DFT results

compound	space group	case	functional	remark	calculated energy gap of the photodiode's absorbing layer [eV]
rock-salt BaSe	Fm-3m, #225	wavelength: 355, thickness: 2000, diameter: 80, bias: 5, gap: HSE06, bands: semilocal, electron mobility: 42, hole mobility: 22, shift: 0.59	HSE06, with r2SCAN's spin-orbit correction and a shift set by hand	with an input set by hand	3.26
CdNa<sub>2</sub>Ge<sub>2</sub>S<sub>6</sub>	Cc, #9	-	HSE06, with r2SCAN's spin-orbit correction	-	3.45
CdCaSe<sub>2</sub>	R-3m, #166	wavelength: 355, thickness: 2000, diameter: 50, bias: 3, gap: HSE06, bands: semilocal	HSE06, with r2SCAN's spin-orbit correction	-	2.48